CdIn2Sn2 (P-3m1) / r2SCAN+rVV10 / magnetization M: 0.00 Bohr magnetons per atom
BaMg<sub>2</sub>Ag<sub>2</sub> (I4/mmm) / DFT-r2SCAN / magnetization M: 0.00 Bohr magnetons per atom
Li<sub>2</sub>WO<sub>4</sub>·H<sub>2</sub>O (P2<sub>1</sub>) / DFT-r2SCAN / magnetization M: 0.00 Bohr magnetons per atom
FeAlF<sub>6</sub> (Fm-3m) / DFT-r2SCAN / magnetization M: 0.00 Bohr magnetons per atom
CoAlO<sub>3</sub> (R3c) / r2SCAN+U / magnetization M: 0.00 Bohr magnetons per atom
nickel monosilicide (NiSi) (Pmmn) / DFT-r2SCAN / magnetization M: 0.00 Bohr magnetons per atom
Tl3TaSe4 (P-43m) / DFT-r2SCAN / magnetization M: 0.00 Bohr magnetons per atom
bismuth titanate (Bi<sub>4</sub>Ti<sub>3</sub>O<sub>12</sub>) (Cc) / DFT-r2SCAN / magnetization M: 0.00 Bohr magnetons per atom
ScRh<sub>2</sub>In (P4/mmm) / DFT-r2SCAN / magnetization M: 0.00 Bohr magnetons per atom
Co<sub>2</sub>S (Fm-3m) / DFT-PBE / magnetization M: 0.09 Bohr magnetons per atom
PdBr2 (R-3m) / r2SCAN+rVV10 / magnetization M: 0.00 Bohr magnetons per atom
K<sub>2</sub>BaAu<sub>3</sub>Sb<sub>3</sub> (P6<sub>3</sub>/mcm) / r2SCAN+rVV10 / magnetization M: 0.00 Bohr magnetons per atom
CoIrB<sub>2</sub> (P-6m2) / DFT-r2SCAN / magnetization M: 0.00 Bohr magnetons per atom
Mn<sub>4</sub>Pd<sub>5</sub>Sn<sub>4</sub> (P-4m2) / DFT-r2SCAN (remark: the magnetic order is undecided) / magnetization M: 1.31 Bohr magnetons per atom
HfTi8C (P63/mmc) / DFT-r2SCAN / magnetization M: 0.00 Bohr magnetons per atom
ThPdSn (Pnma) / DFT-r2SCAN / magnetization M: 0.06 Bohr magnetons per atom
Tl<sub>4</sub>Cu<sub>3</sub>F<sub>12</sub> (P-1) / DFT-PBE / magnetization M: 0.05 Bohr magnetons per atom
Hf3Zr3CoIn2 (P-62m) / DFT-r2SCAN (remark: the magnetic order is undecided) / magnetization M: 0.10 Bohr magnetons per atom
trilithium hexafluoroaluminate (Li<sub>3</sub>AlF<sub>6</sub>) (R-3m) / r2SCAN+rVV10 / magnetization M: 0.00 Bohr magnetons per atom
K2 O8 Rb1 Sc1 V2 (P-3m1) / DFT-r2SCAN / magnetization M: 0.00 Bohr magnetons per atom
IrTa3S6 (P6322) / DFT-r2SCAN / magnetization M: 0.00 Bohr magnetons per atom
UNCl<sub>3</sub> (Cmcm) / r2SCAN+rVV10 / magnetization M: 0.00 Bohr magnetons per atom
SrCaAg2P2 (P63/mmc) / DFT-HSE06 / magnetization M: 0.00 Bohr magnetons per atom
BiGeTaO6 (Pc) / r2SCAN+rVV10 / magnetization M: 0.00 Bohr magnetons per atom